Calculated properties

formula & symmetry & method & remark & result \\
\hline
Sc2PBi & P6_3/mmc & HSE06 & - & volume of the conventional unit cell (8 atoms) 180.3 Å³; volume per atom 22.54 Å³ \\
YNbN2S & P-6m2 & MACE-MPA-0 (machine-learned potential) & - & volume of the unit cell (10 atoms) 152.3 Å³ \\
PtNi2Ta & Pmn2_1 & r2SCAN & - & volume of the conventional unit cell (Z = 2) 106.1 Å³ \\
pyrochlore Hf2Y2O7 & - & r2SCAN & - & volume of the unit cell 1143 Å³; number of formula units Z 8; volume per atom 12.99 Å³ \\
Sn7Zn2Ca3 & P2/m & r2SCAN & - & cell volume V (Z = 1) 316.6 Å³ \\
Ga4Al4Ti4Cd3Li & Fmm2 & HISS & - & unit cell volume 1037 Å³; number of atoms in the cell 64; volume per atom 16.20 Å³ \\
SiC & P42/mnm & r2SCAN & - & volume of the unit cell (8 atoms) 86.08 Å³ \\
K4Pu2Br9 & P-3c1 & r²SCAN+U & - & cell volume V 1179 Å³; number of atoms in the cell 30 \\
Zn8NbMn3 & P3m1 & r2SCAN & - & conventional cell volume 175.1 Å³; number of atoms in the cell 12 \\
La5YSc4Al5SiO23N & C2 & HSE06 & - & cell volume (160 atoms) 2018 Å³; volume per atom 12.61 Å³ \\
Be2SrN2 & I4/mcm & HSE06 & - & conventional cell volume (Z = 4) 235.6 Å³ \\
GeSO3 & P2_1/m & SevenNet-l3i5 (machine-learned potential) & doubtful: it relaxed to a cell whose proportions differ from the given one's by over 8% & unit cell volume (Z = 2) 183.9 Å³; volume per atom 18.39 Å³ \\
L12 Fe3Ge & - & r2SCAN & - & unit cell volume (4 atoms) 49.27 Å³; volume per atom 12.32 Å³ \\
pyrite CoS2 & - & B3LYP & - & volume of the unit cell 193.8 Å³; number of atoms in the cell 12 \\
Co9Ta2La & R-3m & r2SCAN & - & cell volume (hexagonal axes, Z = 3) 483.5 Å³ \\
ZnHgSSe & R3m & Stillinger-Weber (force field) & - & conventional cell volume (hexagonal axes) 285.2 Å³; number of formula units Z 3; volume per atom 23.77 Å³ \\
La2Ir3PdSi4 & P-4m2 & vdW-DF3-opt2 & - & unit cell volume 178.3 Å³; number of atoms in the cell 10 \\
AlZnF5 & Cmcm & r2SCAN & - & cell volume (28 atoms) 318.6 Å³ \\
BaHfNb2O8 & P-3m1 & r2SCAN & - & unit cell volume (Z = 1) 215.7 Å³ \\
Ir4Mn & I4/m & PBEsol & not the ground state & unit cell volume 135.1 Å³; number of formula units Z 2 \\
Y4Po3Te & Pm-3m & r2SCAN & - & cell volume V 249.4 Å³; number of formula units Z 1 \\
AlAg2 & Cmcm & PET-OMAD-S (machine-learned potential) & - & cell volume 192.3 Å³; number of atoms in the cell 12; volume per atom 16.03 Å³ \\
Ni5GeSi & P4/mmm & PBEsol & - & volume of the conventional unit cell 79.88 Å³; number of atoms in the cell 7; volume per atom 11.41 Å³ \\
Bi2PbTe2Se2 & P2/m & rev-vdW-DF2 & - & unit cell volume (14 atoms) 448.5 Å³; volume per atom 32.03 Å³ \\
ZrPbO4 & P2_1 & r2SCAN & - & unit-cell volume (12 atoms) 152.9 Å³ \\
Cs2SeBr6 & Fm-3m & LDA & - & unit-cell volume 1132 Å³; number of atoms in the cell 36 \\
NbW & Pm-3m & r2SCAN & - & volume of the unit cell (Z = 1) 33.67 Å³ \\
Mg3P2 & P-3m1 & PET-OMAD-S (machine-learned potential) & - & unit cell volume 96.13 Å³; number of formula units Z 1 \\
USiO4 & I4_1/amd & PBEsol & - & unit cell volume 301.3 Å³; number of atoms in the cell 24 \\
UAg2F6 & P-62m & PBEsol & - & cell volume V (9 atoms) 122.9 Å³ \\
Ti2Se & P6_3/mmc & SCAN & - & unit cell volume (Z = 2) 104.9 Å³ \\
Mo2AlKO8 & P-3m1 & PBE & - & unit-cell volume 199.2 Å³; number of atoms in the cell 12 \\